DFT results

Task: estimate the r2SCAN+rVV10 shifted to the HSE06 gap result for monoclinic XeF4 in P21/c, monoclinic.
Answer: refractive index at long wavelengths 1.76, electronic permittivity 3.10, refractive index at 589 nm 1.80, birefringence at long wavelengths 0.369, birefringence at 589 nm 0.398 and Abbe number 28